DFT results

Formula  Symmetry  Functional  Remark  Result
Mn2 Rh1 Te2  #115  r2SCAN meta-GGA  the magnetic order is undecided  magnetic moment 8.97 μB per formula unit
RuIrCo  P3m1  DFT (PBE)  another spin order may be lower  net magnetic moment 1.34 μB per formula unit
Nb3 O1  #167  r2SCAN meta-GGA  -  magnetic moment 0.00 μB/formula unit
Al4 Co6 Hf1 Ta1  #25  rev-vdW-DF2  another spin order may be lower  net magnetic moment 2.62 μB per formula unit
In2 Sn1 Te1  #122  r2SCAN meta-GGA  -  total magnetic moment 0.00 μB/formula unit
Na3Al16Ge2  Cmmm  r2SCAN+rVV10  -  total magnetic moment 0.00 μB/formula unit
Ca3 P4 Pt2 Zn2  #164  r2SCAN meta-GGA  -  magnetic moment per formula unit 0.00 μB
O4 Ra1 Sr1 Zr1  #12  r2SCAN meta-GGA  -  total spin moment 0.00 μB per formula unit
Co1 O1  #129  r2SCAN+U+rVV10  -  total spin moment 0.00 μB/formula unit
Cu1 K1 Se1  #187  r2SCAN meta-GGA  -  net magnetic moment 0.00 μB/formula unit
Bi5 Ga3  #156  r2SCAN+rVV10  -  total magnetic moment 0.00 μB/formula unit
Co4 Nb3 Si4  #71  DFT (PBE)  -  total spin moment per formula unit 0.00 μB
Ge3 N4  #11  r2SCAN meta-GGA  -  total magnetic moment 0.00 μB per formula unit
Ge2 Sr1 Zn1  #63  r2SCAN meta-GGA  -  total spin moment 0.00 μB/formula unit
B1 Si1 V1  #141  r2SCAN meta-GGA  -  magnetic moment per formula unit 0.00 μB
I6 Mg2 Th1  #156  r2SCAN+rVV10  -  net magnetic moment 0.00 μB/formula unit